Computed values

La2Rh4CuNiB2 in I4/mmm by r2SCAN => volume per atom 15 A^3/atom
Ba₂BN₂Br in R3̄m, rhombohedral by r2SCAN+rVV10 => hole effective mass in the ab plane 3.6 m_e, hole effective mass along the c axis 14 m_e
TlMnF4 in C2/c by r2SCAN+U => Curie temp. 36 K, T_MF 70 K, Curie–Weiss temperature 70 K, magnon band width 18 meV, stiffness constant D in the magnon dispersion E = Dq² 11 meV Å², exchange stiffness 0.19 pJ/m [measured: TlMnF4 (phase not stated): Curie-Weiss temperature = -7 K (powder, magnetic susceptibility)]
WSe2 in P-6m2 by r2SCAN+SOC (remark: The undoped crystal's own electrons and holes change the coefficient by 10 μV/K or more up to 10¹⁸ per cm³ at 900 K, and the second set's often at heavier doping and lower temperature too. Those values hang on the gap, and on giving electrons and holes the same relaxation time. r2SCAN usually makes a gap too narrow. HSE06 gives these bands a gap of 1.46 eV) => undoped electrical conductivity over relaxation time along the a axis at 600 K 0.00018 ×10¹⁸ per Ω m s, undoped electrical conductivity over relaxation time along the a axis at 900 K 0.014 ×10¹⁸ per Ω m s